Calculated properties

formula	space group	case	functional	result
YAg₇Zn₅	Imm2, No. 44	-	r²SCAN	field gradient Vzz (Y) -1.34 ×10²¹ V/m²; field gradient's asymmetry (Y) 0.45
Ba₆P₃O	Cmc2₁, No. 36	-	r2SCAN+rVV10	magnetisation 0.029 T; spin polarisation at Fermi level 70 %
Cs₂Li₂ThO₄	C2/m, No. 12	-	r²SCAN	static permittivity 14
Mg5Pt2Ga5	C2/m	-	r²SCAN	electrons per atom (filled shells, Pt 5d) 9.2; band centre from the Fermi level (filled shells, Pt 5d) -3.99 eV; electrons per atom (filled shells, Ga 4s) 1.4; band centre from the Fermi level (filled shells, Ga 4s) -6.65 eV; electrons per atom (filled shells, Ga 4p) 2.8; band centre from the Fermi level (filled shells, Ga 4p) -3.33 eV
(201) NaCa₂Lu₂AsSe₂S₂ surface	C2/m, No. 12	-	r2SCAN+rVV10	surface energy 0.8 J/m²
AgCu₄(AsO₄)₃	C2/c, No. 15	-	r²SCAN	bulk over shear modulus 2.47; longitudinal sound speed 5.11 km/s; transverse sound speed 2.62 km/s; mean sound speed 2.94 km/s; Debye temperature 380 K; minimum lattice thermal conductivity 1.1 W/(m K)
(110) Pt₂Ag₃ surface	P4₂/m, No. 84	8.9-Å-thick slab	r²SCAN	work function 4.7 eV
Ni₂RhPt	I4/mmm, No. 139	-	r2SCAN + SOC	magnetic anisotropy constant 5.74 MJ/m³; magnetic anisotropy energy 0.61 meV per magnetic atom; magnetic anisotropy field 21 T; magnetic hardness parameter 3.85; bound on the energy product 97 kJ/m³; spin magnetisation 0.70 T
MoS₂/Sb₂Te₂Se van der Waals heterostructure	-	-	r2SCAN+rVV10	binding energy 16.0 meV/Å²; spacing 3.51 Å; interface dipole 0.108 eV
CoGa2Se4	I-4	-	r2SCAN shifted to the HSE06 gap	computed onset above band gap 0.12 eV; onset of direct absorption at 10 per μm 2.92 eV; direct absorption at 589 nm 0.00 per μm; efficiency of an ideal solar cell 0.5 μm thick by direct absorption 7.2 %
Rb2GeOSe2	C2/m	-	r2SCAN+rVV10	computed least direct gap 2.79 eV
Si3CSn2	Imm2	-1.5% biaxial strain in the (100) plane	r²SCAN	lowest optical phonon at the zone centre (negative if imaginary) 64.77 cm⁻¹